DFT results

PbHfO3 (R3c)
functional: PET-OMAD-S (machine-learned potential)
directionally averaged linear coefficient of thermal expansion (CTE) at 300 K: 6.679 10⁻⁶/K
mode-averaged Grüneisen parameter at T = 300 K: 0.933
heat capacity Cp at 300 K: 106.35 J/(mol K)
298.15 K entropy: 145.70 J/(mol K)

rhodium trifluoride (RhF3) (#167)
functional: DFT (r2SCAN)
directionally averaged linear coefficient of thermal expansion (CTE) at 300 K: 10.98 10⁻⁶/K
mode-averaged Grüneisen parameter at T = 300 K: 0.802
heat capacity Cp at 300 K: 79.40 J/(mol K)
298.15 K entropy: 79.28 J/(mol K)

Sc4Ru3Ir (Im-3m)
functional: DFT (PBEsol)
directionally averaged linear coefficient of thermal expansion (CTE) at 300 K: 8.638 10⁻⁶/K
mode-averaged Grüneisen parameter at T = 300 K: 1.724
heat capacity Cp at 300 K: 192.32 J/(mol K)
298.15 K entropy: 249.68 J/(mol K)

cadmium diarsenide (CdAs2) (#98)
functional: PET-OMAD-S (machine-learned potential)
directionally averaged linear coefficient of thermal expansion (CTE) at 300 K: 7.031 10⁻⁶/K
mode-averaged Grüneisen parameter at T = 300 K: 0.524
heat capacity Cp at 300 K: 71.79 J/(mol K)
298.15 K entropy: 121.56 J/(mol K)